Be₃Al₂C₃ in #156
functional: the RPA on formation and cohesion (on r2SCAN's orbitals)
energy of formation from the elements within the RPA: -0.28 eV atom⁻¹
cohesive energy in the random-phase approximation: 4.94 eV atom⁻¹

CoNiSi₄ in #166
functional: the RPA on formation and cohesion (on r2SCAN's orbitals)
remark: from ferromagnetic hcp Co
energy of formation from the elements within the RPA: -0.327 eV atom⁻¹